{"formula": "PtNi4", "sg": "Immm, orthorhombic", "xc": "PBEsol", "magnetic moment per atom [Bohr magnetons per atom]": 0.58}
{"formula": "MnPdSb4", "sg": "P2/m, monoclinic", "case": "UUDD spin arrangement", "xc": "HSE06", "magnetic moment per atom [Bohr magnetons per atom]": 0.00}
{"formula": "Sr4In3", "sg": "R-3, rhombohedral", "xc": "r2SCAN", "magnetic moment per atom [Bohr magnetons per atom]": 0.00}
{"formula": "BaCu3O4", "sg": "Cmmm, orthorhombic", "case": "uniaxial strain ε = +4.5% along [001]", "xc": "r2SCAN", "magnetic moment per atom [Bohr magnetons per atom]": 0.12}
{"formula": "Sn2TaO6", "sg": "C2, monoclinic", "xc": "r2SCAN+rVV10", "magnetic moment per atom [Bohr magnetons per atom]": 0.00}
{"formula": "LaCe2YS4", "sg": "P2/m, monoclinic", "xc": "r2SCAN", "magnetic moment per atom [Bohr magnetons per atom]": 0.00}
{"formula": "MoCo4Al3", "sg": "P4/mmm, tetragonal", "xc": "r2SCAN+rVV10", "magnetic moment per atom [Bohr magnetons per atom]": 0.39}
{"formula": "MgMn2O3", "sg": "Immm, orthorhombic", "case": "same cell size and shape as MgCu2O3", "xc": "r2SCAN+rVV10", "magnetic moment per atom [Bohr magnetons per atom]": 1.66}